First-principles data

Ni2LuSi in P63/mmc, #194 by r²SCAN → volume 14.8 Å³/atom